Computed values

r2SCAN, on the structure from r2SCANh, of the electrons alone, at long wavelengths predicts that disodium hexatitanate (C2/m, #12) has a n_r2SCAN of 2.184 and a Δn (r2SCAN) of 0.258.